SevenNet-0+D3(BJ) (machine-learned potential) gives BeCuGaS3 in Cm a formation energy per atom of -0.80 eV per atom.

HSE06 gives KNaYScS4 in P2/m a calculated direct band gap of 3.014 eV.

r2SCAN with HSE06 band edges predicts that chromium incorporated on the tin sublattice (Cr_Sn) in hexagonal BaSnSi3O9 in #188 has a number of unpaired electrons in the +2 charge state of 0.00, a number of unpaired electrons in the +1 charge state of 1, a number of unpaired electrons in the 0 charge state of 2 and a number of unpaired electrons in the -1 charge state of 3.

r²SCAN predicts that Ge5Si11 in Cm has an rms atomic displacement of germanium per Cartesian direction at 0 K of 0.040 angstrom and an rms atomic displacement of silicon per Cartesian direction at 0 K of 0.048 angstrom.

r²SCAN predicts that tetragonal Rb2VF4 in #139 (spins up-up-down) has a magnetic moment per atom of 0.14 μB/atom.

r²SCAN predicts that BaTaO2N in P4/mmm has an average electronic dielectric constant of 8.12.

r²SCAN gives rhombohedral NaLi6TaO6 in #166 an average Bader charge of Na of 0.89 e, an average Bader charge of Li of 0.88 e, an average Bader charge of Ta of 3.00 e and an average Bader charge of O of -1.53 e.

r²SCAN gives trigonal Rh3Zn2Sn in #164 a ħω_p of 4.6 eV, an rms electron speed at EF of 0.67 ×10⁶ m/s, an Allen–Dynes logarithmically averaged phonon energy of 15 meV, an Allen–Dynes root-mean-square phonon frequency ω2 of 18 meV, a λ⟨ω²⟩ of 23 meV² and a phonon energy at 50% of the integrated e-ph coupling strength λ of 16 meV.

r2SCAN+rVV10 gives a (11-23)-oriented trigonal KAl3SnP4 surface in #156 (remark: may be polar) a surface energy of 1.03 J m-2.

r²SCAN gives tetragonal Ca2CuAu3Sn4 in #115 an interband part of Im ε(ω) at a photon energy of 0.5 eV of 63, an interband part of Im ε(ω) at a photon energy of 0.75 eV of 28, an interband part of Im ε(ω) at a photon energy of 1 eV of 16, an interband part of Im ε(ω) at a photon energy of 1.25 eV of 26, an interband part of Im ε(ω) at a photon energy of 1.5 eV of 12 and an interband part of Im ε(ω) at a photon energy of 2 eV of 10.

HSE06+BSE predicts that orthorhombic lanthanum orthotantalate (remark: doubtful) has a binding energy of the lowest zero-momentum exciton of 0.437 eV and a refractive index n at 589 nm with electron-hole interaction of 2.235.

r2SCAN+rVV10 gives monoclinic CoC4 in #12 a crystallographic density Dx of 4.77 g/cm³, a formation energy ΔEcp relative to the most competing phases of 540 meV/atom and an atomization energy per atom of 6.63 eV per atom.